formula & symmetry & theory & energy offset between the first and second valence bands [eV] \\
\hline
K2 Nd1 Se4 Tb1 & P2/m & r2SCAN+rVV10 & 0.00 \\
C19H14F3OP & P-1 & r2SCAN+rVV10 & 0.00 \\
Au1 O8 Tc2 Tl1 & C2/m & r2SCAN+rVV10 & 1.40 \\
Dy1 Nb1 O6 Sr2 & P2$_1$/c & r2SCAN & 0.00 \\
Na2 S6 Si2 Zn1 & Cc & r2SCAN & 0.02 \\
C17H18N2OS & P-1 & r2SCAN+rVV10 & 0.13 \\
Cl12 Cs4 Sb1 Tl1 & I4$_1$/amd & r2SCAN+rVV10 & 0.00 \\
K2PbBr4 & Cmmm & r2SCAN+rVV10 & 0.81 \\